Computed values

Calculations on amorphous 31Ta2O5-24Al2O3-45HfO2 (mol%) with r2SCAN+rVV10 (remark: a learned potential made the glass) yield a density of 7.15 g/cm³.